Computed values

Li2IrGa [F-43m] / PBEsol / unit cell volume (16 atoms): 207.6 Å³
CdSbAs [P3m1] / PET-OMAD-S (machine-learned potential) / unit cell volume: 72.90 Å³ / number of atoms in the cell: 3
CaMgAg2Sb2 [Pm] / r²SCAN / unit cell volume: 590.9 Å³ / number of formula units Z: 4
InPbSb [P63mc] / rSCAN / unit cell volume: 192.4 Å³ / number of formula units Z: 2
Tl2Cu2ThTe4 [C2/m] / r2SCAN+rVV10 / unit cell volume: 537.3 Å³ / number of atoms in the cell: 18
Heusler MnCo2Si / r²SCAN / unit cell volume: 174.1 Å³ / number of atoms in the cell: 16
Nb [Pm-3n] / TM / unit cell volume (8 atoms): 146.2 Å³
Rb(AsF3)(BF4) [P1] / r²SCAN / unit cell volume: 157.8 Å³ / number of atoms in the cell: 10 / volume per atom: 15.78 Å³
cubic vacancy-ordered double perovskite Rb2TeI6 / MS2 / unit cell volume: 1610 Å³ / number of formula units Z: 4
W2Cr3Mo [Amm2] / HSE06 / unit cell volume: 162.6 Å³ / number of formula units Z: 2
CdIn2SiAs4 [I-42m] / PET-OMAD-S (machine-learned potential) / unit cell volume (Z = 2): 415.4 Å³
SrAuP [P63/mmc] / r²SCAN / unit cell volume: 139.0 Å³ / number of atoms in the cell: 6
DyRuBeB [P212121] / r²SCAN / unit cell volume: 212.2 Å³ / number of atoms in the cell: 16 / volume per atom: 13.26 Å³
Mn3FePt2Al6 [I4mm] / PBEsol / unit cell volume: 305.3 Å³ / number of atoms in the cell: 24
ZrTi3C4 [Cmmm] / HSE06 / unit cell volume: 171.8 Å³ / number of atoms in the cell: 16
Y3LuZr2P6 [Amm2] / PBEsol (remark: doubtful: it relaxed to a cell whose proportions differ from the given one's by over 8%) / unit cell volume: 482.9 Å³ / number of atoms in the cell: 24 / volume per atom: 20.12 Å³
CTiO4 [Cmmm] / PBEsol / unit cell volume: 97.72 Å³ / number of formula units Z: 2 / volume per atom: 8.144 Å³
NiTa2O6 [P42/mnm] / r²SCAN / unit cell volume (18 atoms): 203.7 Å³ / volume per atom: 11.32 Å³
NaPu2Br6 [R3] / r2SCAN+rVV10 / unit cell volume (hexagonal axes, 27 atoms): 928.0 Å³
HgZn4S4Se [R3m] / MACE-MPA-0 (machine-learned potential) / unit cell volume (hexagonal axes): 665.8 Å³ / number of formula units Z: 3 / volume per atom: 22.19 Å³
AlInSi2S6 [P312] / LDA / unit cell volume: 198.0 Å³ / number of atoms in the cell: 10
SnZnSe2 [P3m1] / PET-OMat-S (machine-learned potential) / unit cell volume (Z = 1): 122.5 Å³
ScSBr [C2/m] / rVV10 / unit cell volume (Z = 4): 336.2 Å³
ErCl3 [C2/m] / PET-OMat (a learned potential that was trained on PBE), at its own relaxed structure and not DFT's / unit cell volume (16 atoms): 564.5 Å³
KHgScF6 [P-31c] / r²SCAN / unit cell volume: 316.6 Å³ / number of formula units Z: 2 / volume per atom: 17.59 Å³
Cd4S3Te [Pmm2] / LDA / unit cell volume: 211.4 Å³ / number of formula units Z: 1
Ta2W7 [P-1] / r²SCAN / unit cell volume: 146.5 Å³ / number of formula units Z: 1
SnSSe [Pm] / MACE-MPA-0+D3(BJ) (machine-learned potential) / unit cell volume (12 atoms): 287.5 Å³ / volume per atom: 23.96 Å³
RuCuAl [I4mm] / PET-OMat-S (machine-learned potential) / unit cell volume (Z = 2): 79.35 Å³ / volume per atom: 13.23 Å³
Sr3Ca2O5 [Cmmm] / r²SCAN / unit cell volume: 329.2 Å³ / number of atoms in the cell: 20 / volume per atom: 16.46 Å³
ZnCd3S3Se [Amm2] / Stillinger-Weber (force field) / unit cell volume: 388.7 Å³ / number of formula units Z: 2
Cd2ZnTe3 [I-4m2] / bond-order (force field) / unit cell volume: 380.7 Å³ / number of atoms in the cell: 12